We ran DFT-r2SCAN on rhombohedral Ca₂BiIrO₆ (space group R3̄) and found that its total spin moment is 0.00 μB/formula unit.
We ran r²SCAN+rVV10 on tetragonal MgHgZn₂Te₄ (space group I4̄2m) and found that its net magnetic moment per formula unit is 0.00 μB.